1. CaCo3As2 (C2/m): r2SCAN magnetization M 0.77 μB/atom
2. SrCo7F16 (Fm-3m, #225): HSE06 (remark: the magnetic order is undecided) magnetization M 0.12 μB/atom
3. Ba31O30(OH)Br (Cm): PBE0 magnetization M 0.00 μB/atom
4. Mo7Si3 (Cmmm, #65): r2SCAN magnetization M 0.00 μB/atom
5. VPtSe3Te (C2/m, #12): r²SCAN+rVV10 magnetization M 0.23 μB/atom
6. Cr (Im-3m, #229), (311)-oriented surface, 3.8 Å film: HLE17 (remark: doubtful: the run may have ended in a false, metastable or unconverged electronic or spin state) magnetization M 4.85 μB/atom
7. SnV3O8 (Cm, #8): r²SCAN+U magnetization M 0.25 μB/atom
8. UCuC2 (P4/nmm), (100) surface, 3.5 Å film: r2SCAN magnetization M 0.51 μB/atom
9. CuMn2WO6 (P1, #1): r²SCAN+U+rVV10 (remark: the magnetic order is undecided) magnetization M 0.00 μB/atom
10. LiVMoF6 (P-31c, #163): r²SCAN+U magnetization M 0.67 μB/atom
11. K2MgU2Se6 (C2/m, #12): r²SCAN+rVV10 magnetization M 0.36 μB/atom
12. Sc5Hf5Ge6 (Amm2, #38): r2SCAN magnetization M 0.00 μB/atom
13. Cs2CeAcSe4 (P2/m, #10): r²SCAN+rVV10 magnetization M 0.00 μB/atom
14. La5Sc4Ga4 (I4/m, #87): r2SCAN magnetization M 0.44 μB/atom
15. crednerite (CuMnO2): r²SCAN+U magnetization M 0.00 μB/atom
16. Mg3Ti4Al (P4/mmm), on the lattice of Mg3Sc4Al: optB86b-vdW magnetization M 0.12 μB/atom
17. CuTi2O5 (C2/c, #15): r²SCAN+U magnetization M 0.00 μB/atom
18. Sr2RuNbO6 (P2_1/c, #14): r2SCAN magnetization M 0.10 μB/atom
19. VOF (C2, #5): r²SCAN+U magnetization M 0.67 μB/atom
20. Li5YS4 (Immm): r2SCAN magnetization M 0.00 μB/atom
21. FrCe2CuSe4 (Cmcm, #63): r²SCAN+rVV10 magnetization M 0.00 μB/atom
22. EuNiGeSi (Cmcm, #63): r2SCAN magnetization M 0.00 μB/atom
23. Sr2MnPt3Ge4 (P-4m2, #115): r2SCAN magnetization M 0.36 μB/atom
24. Ge8Te7Se (R3m, #160): r²SCAN+rVV10 magnetization M 0.00 μB/atom